revTPSS gives ZrTa2W3 in P4/mmm, #123 a unit cell volume (Z = 1) of 103.3 Å³ and a volume per atom of 17.22 Å³.
optB86b-vdW predicts that TiTaCu2 in Pmm2, #25 has a unit-cell volume of 58.66 Å³ and a number of atoms in the cell of 4.
DFT-HSE06 predicts that BeCu2GeO4 in I-4, #82 has a unit cell volume of 164.9 Å³ and a number of atoms in the cell of 16.
r2SCAN+rVV10 predicts that VMo2TaSe8 in P3m1, #156 has a volume of the unit cell of 253.8 Å³, a number of atoms in the cell of 12 and a volume per atom of 21.15 Å³.
PET-OMat-S (machine-learned potential) gives Mg4Mn4Si3Ge in I4mm (remark: not the ground state) a unit cell volume of 376.8 Å³ and a number of formula units Z of 2.
DFT-r2SCAN gives spinel CuTi2S4 a volume of the unit cell (Z = 8) of 993.7 Å³.
PET-MAD-S 1.6 (machine-learned potential) gives B32 LiGa a conventional cell volume of 236.0 Å³ and a number of atoms in the cell of 16.
OFR2 predicts that PdRhIn2 in Fm-3m, #225 has a volume of the conventional unit cell (16 atoms) of 267.7 Å³ and a volume per atom of 16.73 Å³.